When Al4SbAs3 (P-43m) is calculated with PBEsol, the Vickers hardness (empirical estimate) is 5.426 GPa, the longitudinal speed of sound in a polycrystal is 5.444 km/s, the transverse speed of sound in a polycrystal is 3.051 km/s and the elastic Debye temperature is 348.4 K.
In experiments on InSb (F-43m), the microindentation hardness is 225 kgf/mm² (zinc blende, 20 g load, PMT-3 microhardness tester), the longitudinal speed of sound is 3.4 km/s, the transverse speed of sound is 1.91 km/s (293 K) and the Debye temperature is 200 K (zincblende, 0 K). We ran PBEsol on zincblende InSb (F$\bar{4}$3m, no. 216) and found that its Vickers hardness (empirical estimate) is 3.122 GPa, its longitudinal speed of sound in a polycrystal is 3.518 km/s, its transverse speed of sound in a polycrystal is 1.910 km/s and its elastic Debye temperature is 194.6 K.